First-principles data

* tetragonal Cu2S: r²SCAN bulk elastic modulus 103 GPa